Simulation summary

With r2SCAN meta-GGA, we obtain for MgBe2P2 in P-3m1 (remark: without LO-TO splitting) a highest zone-center phonon of 529 cm-1.

Calculations on MoP3O9 in Cc with r2SCAN+U yield an other spins edge below the valence band top of 1.88 eV and an other spins edge above the conduction band bottom of 0.01 eV.

With r2SCAN meta-GGA, we obtain for PuNiIn5 in P4/mmm a magnetic moment of 0.0 μB/atom.

Calculations on In on Cd's site in HgCdSeS in R3m with HSE06 hybrid DFT yield a transition level above valence band (+1/0) of 0.69 eV and a transition level below conduction band (+1/0) of 0.00 eV.

With r2SCAN+rVV10, we obtain for monoclinic HoBiBr6 in No. 5 a hole mass (at 5° from the normal to the bc plane) of 1.3 m_e, a hole mass (at 5° from c) of 2.4 m_e and a hole mass (along b) of 2.8 m_e.

Calculations on Co2Se3S in C2/m with r2SCAN+rVV10 yield a nearest neighbours (Co–S) of 2.21 Å and a nearest neighbours (Co–Se) of 2.34 Å.

Calculations on monoclinic PtTi2O6 in No. 14 with r2SCAN meta-GGA yield a formation energy of -2.4 eV/atom.

With DFT (PBEsol), we obtain for Mg2SeS in P-4m2 (-1% uniaxial strain along [100]) a volume of 24 Å³/atom.

Calculations on Bi(0001) on top of Ca-ended CaSnO3(010) (orthorhombic perovskite structure) with r2SCAN+rVV10 (remark: this method failed a lab check: a work of adhesion's change between two substrates) yield a work of separation of 0.40 J/m², a work of adhesion (at most twice the metal's surface energy) of 0.40 J/m² and a contact angle of 74 degrees.

Calculations on monoclinic NaEr(SO4)2 in No. 11 with r2SCAN meta-GGA yield a highest polar longitudinal frequency of 1314 cm-1.

Calculations on Y4Ir3Au in P4/mmm (+1% uniaxial strain along [100]) with BLYP (remark: doubtful) yield a density of states within about 0.2 eV of the Fermi level of 0.481 states/eV per atom.

Calculations on Al2SiTe in I-42d with at 0 K, r2SCAN+rVV10 yield a largest clamped Pockels coefficient r of 2.66 pm/V, a largest clamped n³r of 80.2 pm/V and a clamped n³r over the permittivity along the field in the best direction of 6.76 pm/V.